With r2SCAN meta-GGA, we obtain for Pd₄InSb₃ [No. 44] a stiffness coefficient c11 of 150 GPa, a stiffness coefficient c12 of 92.6 GPa, a stiffness coefficient c13 of 109 GPa, a stiffness coefficient c22 of 161 GPa, a stiffness coefficient c23 of 93.4 GPa and a stiffness coefficient c33 of 145 GPa.
With r2SCAN+U, we obtain for CsCrSnF₆ [No. 8] an E above hull of 21 meV per atom, a volumetric mass density of 4.22 g cm⁻³ and a formation energy per atom including spin-orbit coupling of -2.861 eV per atom.
Calculations on RbPd₂Te₃ [No. 166] with r2SCAN+rVV10 yield a Rb 4p orbital occupancy per atom of 6.0, an occupied Rb 4p band center relative to the valence band maximum of -11.56 eV, a Pd 4d orbital occupancy per atom of 9.3, an occupied Pd 4d band center relative to the valence band maximum of -2.99 eV, a Te 5s orbital occupancy per atom of 1.8 and an occupied Te 5s band center relative to the valence band maximum of -11.19 eV.
Calculations on CaGa2Se2S2 [Cccm] (at 300 K) with r2SCAN meta-GGA yield a 100 × F_cubic/F_harmonic at classical thermal displacements of 17, a Γ_4ph as a percentage of Γ_total for heat-carrying phonons of 19 and a coherences' conductivity κ_C as a percentage of total lattice thermal conductivity of 12.
With r2SCAN+rVV10, we obtain for NbP₂Se₇ [No. 12] a volumetric mass density of 4.66 g cm⁻³, a decomposition energy (negative if stable) of -5 meV per atom and a cohesive energy per atom of 3.64 eV per atom.
Calculations on TaCrMnC₂P [No. 186] with r2SCAN meta-GGA yield a maximum on-site magnetic moment of 2.46 μB, a magnetic polarization J of 0.82 T, an absolute spin polarisation at the Fermi level of 30 % and a lowest energy among non-FM spin configurations, referenced to FM of 56.1 meV per magnetic atom.
With r2SCAN meta-GGA, we obtain for Mg₆GaO₈ [No. 225] a real part ε_1 of the complex permittivity for 633 nm light of 1.2 and an absorptive part ε_2 of the complex permittivity for 633 nm light of 1.1.
Calculations on RbAuSe [No. 63] with r2SCAN+rVV10 yield a bulk modulus K of 19 GPa.
Calculations on V₆MnIn [No. 200] with r2SCAN meta-GGA yield a 400–700 nm absorption cross section per volume of a sphere in water in the small-particle limit of 12 μm²/μm³ and a 700–1350 nm absorption cross section per volume of a sphere in water in the small-particle limit of 3.1 μm²/μm³.
Calculations on Y₆Ge₃TeS₂ [No. 12] with r2SCAN+rVV10 yield a 400–700 nm absorption cross section per volume of a sphere in water in the small-particle limit of 16 μm²/μm³ and a 700–1350 nm absorption cross section per volume of a sphere in water in the small-particle limit of 6.7 μm²/μm³.
Calculations on Mn₂Zn₂N [No. 123] with DFT-LDA yield a ΔH_f of 0.23 eV per atom.
With r2SCAN meta-GGA, we obtain for GaBN₂ [No. 122] a calculated smallest direct band-gap energy E_g,dir of 3.51 eV.
With HSE06 hybrid DFT, we obtain for FrCe₂Br₈ [No. 2] a calculated bandgap of 0.23 eV.
Calculations on ordered In₀.₂₅Al₀.₇₅Sb [No. 121] with HSE06 hybrid DFT yield a calculated min. direct gap of 1.692 eV.
With r2SCAN0, we obtain for PbZnHg₂S₄ [No. 121] a calculated bandgap of 2.16 eV.
Calculations on Hf₄AuCuC₂ [No. 187] with TM yield a ΔH_f of -0.60 eV per atom.
With MACE-MPA-0 (machine-learned potential), we obtain for Ti6SnPb [F4132] (2 + 2 superlattice) a ΔH_f of -0.20 eV per atom.
With r2SCAN meta-GGA, we obtain for the (001) surface of Fe13Ga3 [Amm2] a surface energy γ of 2.07 J m-2.
Calculations on BaInPdCd [No. 160] with r2SCAN meta-GGA yield a frequency of the lowest Γ-point optical mode (negative values denote imaginary frequencies) of 62.14 cm^-1.
Calculations on MgMn₄Be₁₀As₁₀ [No. 12] (temperature: 300) with Boltzmann equation in the hybrid HSE06 (remark: without scattering by spins) yield an average κ_L at 300 K (HSE06, BTE) of 3.34 W/(m K), a lowest directional lattice thermal conductivity at 300 K from the Boltzmann transport equation with HSE06 of 2.85 W/(m K) and a lattice thermal conductivity anisotropy ratio κ_max/κ_min at 300 K (BTE, HSE06) of 1.29.
With r2SCAN+rVV10 with HSE06 band edges, we obtain for the 2D heterostructure arsenene/MoS₂ (remark: this method failed a lab check: barrier for holes) a band offset VBM(MoS₂) − VBM(arsenene) of -0.522 eV.
Calculations on Na₃HfF₇ [No. 8] with HSE06 hybrid DFT yield a calculated bandgap of 8.52 eV.
With MACE-MPA-0 (machine-learned potential), we obtain for ordered Ga₀.₅Al₀.₅N [No. 8] a volume per atom of 11.2 A^3/atom.
With LAK, we obtain for Ni2Ag2Zn [I4/mmm] a density of electronic states g(E) within roughly 0.2 eV on either side of the Fermi level of 0.375 states/eV per atom.